SrCu3Ge2 [C2/m] was studied in r²SCAN, where its volume equals 18 Å3/atom.